Computed values

crystal & symmetry & method & Rashba parameter at the conduction band minimum (HSE06) [eV Å] & proportion of conduction band edge spin polarization along one axis, HSE06 hybrid functional [%] & HSE06 overall share of conduction-band-edge spins along a single axis [%] & valley splitting at the valence band maximum (HSE06) [meV] & HSE06+SOC band gap indirectness (E_dir − E_g) [eV] \\
\hline
Ga2HTe2Cl & Cm & HSE06 with spin-orbit coupling & 0.76 & 97 & 97 & 0.000 & 0.18 \\